{"compound": "Li7TaO6", "space_group": "R3", "system": "neutral O vacancy", "method": "r2SCAN meta-GGA", "change of the net moment by a vacancy [μB]": 0.00}
{"compound": "LaCuTe2", "space_group": "P2_1/c", "system": "neutral V_Cu defect", "method": "r2SCAN+rVV10", "change of the net moment by a vacancy [μB]": 0.00}
{"compound": "CrHf2N4", "space_group": "Pbam", "system": "neutral V_N defect", "method": "r2SCAN meta-GGA", "change of the net moment by a vacancy [μB]": 2.97}